Ag10 Al5 F28 Ga1 (No. 83); r2SCAN+rVV10; unit cell volume 543.4 Å³; number of formula units Z 1
Bi2 Ge4 Se7 (No. 8); r2SCAN+D4; cell volume V 662.2 Å³; number of formula units Z 2
In1 Sn1 Ti1 (No. 63); PET-MAD-S 1.6 (machine-learned potential); volume of the unit cell 248.8 Å³; number of formula units Z 4
Fe1 O2 Zn1 (No. 33); r2SCAN+U; cell volume V 194.7 Å³; number of atoms in the cell 16
Al1 As3 Ga2 (No. 36); optPBE-vdW; cell volume V 574.6 Å³; number of atoms in the cell 24
As3 Cd1 Mg1 Sb1 Si2 (No. 1); r2SCAN; conventional cell volume (8 atoms) 201.4 Å³
Co1 Er1 Tl4 (No. 63); PBE; unit cell volume (Z = 4) 601.0 Å³
Hf3Co4Ni2Si6 (Fmmm); PBEsol; cell volume V (Z = 4) 782.2 Å³; volume per atom 13.04 Å³
L21 MnPd2Sn; r2SCAN; cell volume 261.6 Å³; number of atoms in the cell 16; volume per atom 16.35 Å³
Al1 In1 O2 (No. 8); HSE06; cell volume V 298.2 Å³; number of formula units Z 4; volume per atom 18.64 Å³
Nb5 Ni4 P4 (No. 87); r2SCAN+rVV10; conventional cell volume 343.7 Å³; number of atoms in the cell 26
Si4 Ti1 Zr1 (No. 38); PET-MAD-S 1.6 (machine-learned potential); conventional cell volume (12 atoms) 185.1 Å³
Au1 Cu1 Sn2 (No. 146); r2SCAN; volume of the unit cell (hexagonal axes, 36 atoms) 751.2 Å³; volume per atom 20.87 Å³
Mo1 Pd7 (No. 225); r2SCAN; conventional cell volume 477.8 Å³; number of formula units Z 4
Pd1 Te5 (No. 164); PBEsol; unit cell volume (6 atoms) 163.6 Å³; volume per atom 27.26 Å³
V4W (I4/m); PET-OMat-S (machine-learned potential); cell volume (10 atoms) 139.8 Å³; volume per atom 13.98 Å³